BiRh3O6 (Cmmm, No. 65)
functional: r2SCAN
vib. entropy (50 K): 14 J/(mol K)
vib. entropy (100 K): 47 J/(mol K)
vib. entropy (200 K): 121 J/(mol K)
vib. entropy (298 K): 187 J/(mol K)
vib. entropy (600 K): 336 J/(mol K)
vib. entropy (1000 K): 457 J/(mol K)

Mn3TiO8 (P6_3mc, No. 186)
functional: r2SCAN+U
vib. entropy (50 K): 5 J/(mol K)
vib. entropy (100 K): 24 J/(mol K)
vib. entropy (200 K): 91 J/(mol K)
vib. entropy (298 K): 162 J/(mol K)
vib. entropy (600 K): 334 J/(mol K)
vib. entropy (1000 K): 476 J/(mol K)

Zr2Fe (I4/mcm)
functional: r2SCAN
vib. entropy (50 K): 12.3 J/(mol K)
vib. entropy (100 K): 40.5 J/(mol K)
vib. entropy (200 K): 83.7 J/(mol K)
vib. entropy (298 K): 111.9 J/(mol K)
vib. entropy (600 K): 163.2 J/(mol K)
vib. entropy (1000 K): 201.0 J/(mol K)

Mo2Si4O7(PO4)4 (P-1)
functional: r2SCAN+U
vib. entropy (50 K): 40 J/(mol K)
vib. entropy (100 K): 132 J/(mol K)
vib. entropy (200 K): 337 J/(mol K)
vib. entropy (298 K): 515 J/(mol K)
vib. entropy (600 K): 937 J/(mol K)
vib. entropy (1000 K): 1313 J/(mol K)

MnP-type MoAs
functional: r2SCAN
vib. entropy (50 K): 3.6 J/(mol K)
vib. entropy (100 K): 16.2 J/(mol K)
vib. entropy (200 K): 41.0 J/(mol K)
vib. entropy (298 K): 58.8 J/(mol K)
vib. entropy (600 K): 92.2 J/(mol K)
vib. entropy (1000 K): 117.4 J/(mol K)

Sr5Mn3O12F (P6_3/m, No. 176)
functional: r2SCAN+U
vib. entropy (50 K): 46 J/(mol K)
vib. entropy (100 K): 155 J/(mol K)
vib. entropy (200 K): 355 J/(mol K)
vib. entropy (298 K): 508 J/(mol K)
vib. entropy (600 K): 827 J/(mol K)
vib. entropy (1000 K): 1082 J/(mol K)

CuCdAlS3 (Cm, No. 8)
functional: r2SCAN
vib. entropy (50 K): 24.0 J/(mol K)
vib. entropy (100 K): 63.0 J/(mol K)
vib. entropy (200 K): 130.8 J/(mol K)
vib. entropy (298 K): 180.6 J/(mol K)
vib. entropy (600 K): 279.0 J/(mol K)
vib. entropy (1000 K): 354.0 J/(mol K)

Al2Se3 (P3m1, No. 156)
functional: r2SCAN+rVV10
vib. entropy (50 K): 15.5 J/(mol K)
vib. entropy (100 K): 49.5 J/(mol K)
vib. entropy (200 K): 109.5 J/(mol K)
vib. entropy (298 K): 152.5 J/(mol K)
vib. entropy (600 K): 235.0 J/(mol K)
vib. entropy (1000 K): 298.0 J/(mol K)
lab value: Al2Se3 (monoclinic, Cc): standard entropy = 154.8 J/(mol K) (298.15 K)